Computed values

r2SCAN meta-GGA predicts that Rh2Zn3 (P4/m) has a shear modulus G of 68 GPa and an E-modulus of 180 GPa. r²SCAN+rVV10 gives La3BiTe3 (R-3) an unsigned quadrupole coupling constant (QCC) of Bi of 30.0 MHz, a highest NQR transition frequency for Bi of 5.01 MHz, a tellurium electric field gradient (V_zz) of -3.92 ×10²¹ V/m² and a (V_xx − V_yy)/V_zz at the Te site of 0.84. r2SCAN meta-GGA gives Zr3CuGa3 (Cmcm) a ρ of 7.20 g/cm3, a decomposition energy (negative if stable) of 66 meV per atom, a cohesive energy (E_coh) of 4.77 eV per atom and a density of states at the Fermi energy of 0.58 per eV per atom. HSE06 hybrid DFT predicts that the (110) surface of RuPt5Pd4 (P4/mmm) (3.9 Å film) (remark: doubtful: it includes the strain energy of another functional's geometry) has a surface energy γ of 1.94 J m⁻². r2SCAN meta-GGA predicts that Nb6CoRu (Pm-3) has a mean Nb Bader volume of 15.9 Å^3, a mean Co Bader volume of 17.1 Å^3 and a mean Ru Bader volume of 21.2 Å^3. r2SCAN meta-GGA gives VRhPt4 (Cmc21) a density of electronic states at ε_F of 0.79 per eV per atom. r2SCAN meta-GGA predicts that Sr2Au4ZnSi3 (P-4m2) (remark: metallic, and in good metals electrons carry most of the heat) has a B/G of 2.58, a P-wave velocity V_P of 3.90 km/s, a transverse wave speed c_T of 1.97 km/s, an average sound speed v_avg of 2.21 km/s, a Debye temperature T_D of 242 K and a κ_min of 0.59 W m-1 K-1. r²SCAN+rVV10 gives Fm-3m ThN(111) on 6H SiC(0001)B (remark: this method failed a lab check: work of separation) a work of interfacial separation of 4.45 J m⁻².